MgS (F-43m) (temperature: 300) was studied in HSE06, where its lattice thermal conductivity in its best direction at 300 K by the Boltzmann equation in HSE06 equals 42.28 W/(m K), its mean lattice thermal conductivity with one isotope of each element at 300 K by the Boltzmann equation in HSE06 equals 44.84 W/(m K), its share of the heat-carrying phonons' scattering that is by four-phonon collisions at 300 K by the Boltzmann equation in HSE06 equals 11.9 %, its free path beyond which half of the heat is carried at 300 K by the Boltzmann equation in HSE06 equals 65.4 nm, its lattice thermal conductivity along a at 300 K by the Boltzmann equation in HSE06 equals 42.28 W/(m K) and its lattice thermal conductivity along b at 300 K by the Boltzmann equation in HSE06 equals 42.28 W/(m K).
Within HSE06, BeGeN2 (Pna21) is found to have a lattice thermal conductivity in its best direction at 300 K by the Boltzmann equation in HSE06 of 72.25 W/(m K).
orthorhombic ZnSnN2 (Pna21) was studied in HSE06, where its lattice thermal conductivity in its best direction at 300 K by the Boltzmann equation in HSE06 equals 47.72 W/(m K).
Within HSE06, half-Heusler ScPtSb is found to have a lattice thermal conductivity in its best direction at 300 K by the Boltzmann equation in HSE06 of 13.94 W/(m K).
Within HSE06, SnAsN3 (P21) is found to have a lattice thermal conductivity in its best direction at 300 K by the Boltzmann equation in HSE06 of 12.29 W/(m K).
Within HSE06, Cu3PSe3S (Cm) is found to have a lattice thermal conductivity in its best direction at 300 K by the Boltzmann equation in HSE06 of 2.31 W/(m K).